* B2 NiMn (space group Pm3̄m): rSCAN unit cell volume (2 atoms) 24.83 Å³